Computed values

Q: What does r²SCAN+SOC give for the (100) face of tetragonal calcium platinum silicide CaPt3Si (space group I4mm) (6.0 Å thick film)?
A: The DOS within ~0.2 eV of EF is 0.303 states/eV per atom.

Task: estimate the r²SCAN+rVV10 and r²SCAN result for orthorhombic rubidium arsenide RbAs (space group P212121).
Answer: most intense Raman peak 87 1/cm, area fraction of the most intense Raman line in per cent 16, Raman scattering efficiency of the most intense mode 360 ×10⁻⁹ per cm per sr, total Raman efficiency S_tot 2300 ×10⁻⁹ per cm per sr and mean ε∞ 6.43

Q: What does r2SCAN give for rhombohedral zinc indium gallium oxide Zn3InGaO6 (space group R3m) (at a temperature of 300 K)?
A: The κL is 23 W m-1 K-1, the kL (no isotope scattering) is 24 W m-1 K-1, the phonon thermal conductivity for a grain size of 100 nm is 11 W m-1 K-1, the lattice thermal diffusivity αL is 8.3 mm²/s, the volumetric specific heat at constant volume is 2.78 MJ/(m³ K) and the anharmonic phonon linewidth as a percentage of phonon frequency (weighted by heat capacity) is 1.2.

Task: estimate the HSE06 result for a vacancy of N next to interstitial H in beta-Si3N4 (space group P63/m).
Answer: spin magnetic moment in the +2 charge state 0 Bohr magnetons, spin magnetic moment in the -2 charge state 0 Bohr magnetons and spin magnetic moment in the -3 charge state 1 Bohr magnetons

Task: estimate the HSE06 result for triclinic Al4CaMg4N8Sr (space group P1).
Answer: calculated energy band gap 3.59 eV

Task: estimate the HSE06+SOC result for Bi4Se5S (space group C2/m).
Answer: conductivity-to-relaxation-time ratio (undoped, most conductive direction, 300 K) 1.2 ×10¹⁸ per Ω m s, conductivity-to-relaxation-time ratio (undoped, most conductive direction, 600 K) 6.0 ×10¹⁸ per Ω m s, conductivity-to-relaxation-time ratio (undoped, most conductive direction, 900 K) 14 ×10¹⁸ per Ω m s, σ/τ (no doping, second principal direction, T = 300 K) 0.63 ×10¹⁸ per Ω m s, σ/τ (no doping, second principal direction, T = 600 K) 3.4 ×10¹⁸ per Ω m s and σ/τ (no doping, second principal direction, T = 900 K) 8.8 ×10¹⁸ per Ω m s

Q: What does r2SCAN give for tetragonal intermetallic Ta4MnFe3 (space group P4/mmm)?
A: The bare Drude plasma energy is 4.34 eV, the minimum Drude plasma frequency over polarization directions is 3.46 eV, the lowest plasmon excitation energy is 21.19 eV, the solar absorptance of an opaque sample is 43 %, the daylight transmittance of a 10 nm film is 15 % and the bandwidth of hyperbolic dispersion is 0.00 eV.

Q: What does r2SCAN give for orthorhombic potassium yttrium borohydride (space group Cmcm)?
A: The average Bader volume of K is 22.1 Å^3, the average Bader volume of Y is 13.7 Å^3, the average Bader volume of B is 3.9 Å^3 and the average Bader volume of H is 11.4 Å^3.

Q: What does PET-OMAD-S (machine-learned potential) give for rhombohedral Ga2SeTe (space group R-3m)?
A: The enthalpy of formation is -0.28 eV/atom.

Q: What does r2SCAN give for TiAgIn2 (space group P4/mmm)?
A: The N(EF) is 0.33 per eV per atom.

Task: estimate the r²SCAN+U result for triclinic chromium vanadium molybdenum oxide CrVMoO7 (space group P-1) (at a temperature of 300 K).
Answer: volumetric specific heat at constant volume 2.13 MJ/(m³ K)

Task: estimate the r2SCAN result for the (010) face of orthorhombic beryllium iridium oxide BeIr2O4 (space group Pnma) (remark: may be polar).
Answer: surface energy per unit area 1.78 J m-2

Task: estimate the r2SCAN result for tetragonal tungsten digermanide (space group I4/mmm) (-1% [110] uniaxial strain).
Answer: wavenumber of the lowest-lying optical phonon at the Brillouin zone centre (negative if imaginary) 166.1 1/cm

Q: What does HSE06 give for rhombohedral cesium promethium indium bromide CsPmIn2Br6 (space group R3) (remark: 4f levels left out)?
A: The calculated energy band gap is 3.78 eV.

Task: estimate the r²SCAN+rVV10 result for a-Si0.5Al0.29Hf0.21O1.855 (remark: a learned potential made the glass).
Answer: density 3.99 g cm⁻³

Q: What does HSE06 give for the (10-10) face of trigonal scandium silver telluride ScAgTe2 (space group P-3m1) (10.8 Å thick film)?
A: The calculated minimum direct energy gap is 1.198 eV.

Task: estimate the r²SCAN with HSE06 band edges result for a platinum vacancy (V_Pt) in monoclinic CdGeO5Pt (space group C2/c) (remark: further charges may be stable).
Answer: charge-state transition level (2-/4-) referenced to the VBM 1.32 eV and charge-state transition level (2-/4-) under the CBM 1.04 eV

Q: What does r²SCAN+rVV10 give for monoclinic Br4FrNbO (space group C2)?
A: The conduction-band effective mass at 3° from the c axis is 1.4 m0, the electron effective mass along [010] is 3.7 m0 and the me* at 3° from the (100) plane normal is 15 m0.

Q: What does r²SCAN+U+rVV10 shifted to the HSE06 gap give for trigonal sodium manganese plutonium chloride NaMnPuCl6 (space group P-31c)?
A: The refractive index n (λ → ∞) is 1.70, the high-frequency dielectric constant is 2.89, the index of refraction n for 589 nm light is 1.72, the Δn(λ → ∞) is 0.042, the optical birefringence at 589 nm is 0.046 and the νd is 49.

Task: estimate the Boltzmann equation in r²SCAN result for alpha-Zn3(PO4)2 (space group C2/c).
Answer: wave-like tunneling fraction of the lattice thermal conductivity at 300 K calculated with r2SCAN 14 %, κL anisotropy (max/min) at 300 K from the r²SCAN phonon BTE 1.64, worst-direction phonon thermal conductivity kph at 300 K (Boltzmann transport, r2SCAN) 1.58 W m-1 K-1, r2SCAN average phonon linewidth-to-frequency ratio at 300 K 2.9 % and κl,avg (300 K, phonon BTE, r2SCAN) 2.20 W m-1 K-1

Task: estimate the r²SCAN+SOC result for Zr2Ag2In3Sn (space group Fmmm).
Answer: DOS within ~0.2 eV of EF 0.340 states/eV per atom

Task: estimate the HSE06 result for monoclinic strontium chromium vanadium oxide SrCrVO5 (space group C2/c).
Answer: largest sphere-integrated Cr moment magnitude 2.31 Bohr magnetons

Q: What does r2SCAN give for tetragonal intermetallic Ca2Ni3PtSn4 (space group P-4m2)?
A: The zz component of the Ca electric-field-gradient tensor in its principal axis system is 0.46 ×10²¹ V/m², the EFG asymmetry parameter η at the Ca site is 0.34, the magnitude of the Ca quadrupole coupling constant is 0.450 MHz and the highest ν_NQR(Ca) is 0.095 MHz.

Task: estimate the HSE06 result for As on Si's site in amorphous Hf2Si2O5N2 (remark: this method missed its lab check in oxides; a learned potential made the glass).
Answer: 1σ site-to-site variation in the vertical trap level above EV, charge state change 0 to +1 0.61 eV and 1σ site-to-site variation in the vertical trap level above EV, charge state change 0 to -1 0.56 eV